DFT results

| Compound | Symmetry | Method | Vibrational free energy at 50 K [meV/atom] | Vibrational free energy at 100 K [meV/atom] | Vibrational free energy at 200 K [meV/atom] | Vibrational free energy at 298 K [meV/atom] | Vibrational free energy at 600 K [meV/atom] | Vibrational free energy at 1000 K [meV/atom] |
|---|---|---|---|---|---|---|---|---|
| Ba₂YS₃ | C2/m, monoclinic | r²SCAN+rVV10 | 29 | 25 | 5 | -27 | -165 | -409 |